r²SCAN predicts that Al₃CrHf₂ [P6₃/mmc, no. 194] has a reflectance at a wavelength of 450 nm of 49 %, a reflectance at a wavelength of 550 nm of 52 %, a reflectance at a wavelength of 633 nm of 57 % and a reflectance at a wavelength of 650 nm of 57 %.